Simulation summary

Crystal & Space group & Case & Functional & Remark & Result \\
\hline
KLi4NbO5 & P-1 & F on O's site, site 2i at 0.47 0.16 0.78 & r2SCAN with HSE06 band edges & further charges may be stable & spectral width of the emission at T = 300 K (h⁺ capture, initial q = 0) 0.72 eV \\
ordered Hf$_{0.5}$Zr$_{0.5}$O$_{2}$ & No. 2 & hafnium vacancy & r2SCAN with HSE06 band edges & further charges may be stable & photoluminescence linewidth at 300 K for recombination of a conduction-band electron with the defect in charge state -3 0.73 eV \\